compound	symmetry	theory	remark	theoretical min. direct gap [eV]
Ag2O4TbTm	P-3m1, #164	HSE	4f levels left out	4.22